First-principles data

## La$_{2}$SeH$_{4}$ (space group #166)
DFT (r2SCAN) results
formation energy: -1.17 eV per atom